DFT results

With r²SCAN, we obtain for rhombohedral Ra<sub>2</sub>Ba<sub>2</sub>Pd<sub>11</sub>Cd<sub>2</sub> in R-3m, no. 166 a unit cell volume (hexagonal axes) of 1138 Å³ and a number of atoms in the cell of 51.

With r²SCAN, we obtain for RuSe2 in Pa-3 a unit cell volume of 212.5 Å³ and a number of atoms in the cell of 12.

With HSE06, we obtain for tetragonal Sr<sub>4</sub>SbAs in P4/mmm, no. 123 a cell volume of 222.3 Å³ and a number of formula units Z of 1.

With r2SCAN+rVV10, we obtain for orthorhombic ThSnS<sub>3</sub> in Pnma, no. 62 a unit cell volume of 501.2 Å³ and a number of formula units Z of 4.

Calculations on rhombohedral PdNiCu<sub>2</sub> in R-3m, no. 166 with EAM (force field) yield a volume of the conventional unit cell (hexagonal axes) of 151.0 Å³ and a number of atoms in the cell of 12.

With WC, we obtain for rhombohedral MgBiO<sub>3</sub> in R-3, no. 148 a unit cell volume (hexagonal axes) of 406.2 Å³ and a number of formula units Z of 6.

With r2SCAN+rVV10, we obtain for trigonal FeNbTe<sub>2</sub> in P3m1, no. 156 a unit-cell volume (4 atoms) of 98.16 Å³.

With OFR2, we obtain for cubic SrAlO<sub>3</sub> in Pm-3m, no. 221 a volume of the unit cell of 54.55 Å³, a number of atoms in the cell of 5 and a volume per atom of 10.91 Å³.

With HSE06, we obtain for Th4N2Bi2SO in C222 a unit cell volume of 464.7 Å³, a number of atoms in the cell of 20 and a volume per atom of 23.24 Å³.

With r²SCAN, we obtain for monoclinic PbSn<sub>2</sub>ZnSe<sub>4</sub> in P2/m, no. 10 a unit cell volume (8 atoms) of 205.7 Å³.

With r²SCAN, we obtain for Ba2CaH6 in Fm-3m a volume of the unit cell (36 atoms) of 614.9 Å³.

With r²SCAN, we obtain for tetragonal CdTlSb in P4/nmm, no. 129 a unit cell volume (6 atoms) of 182.6 Å³.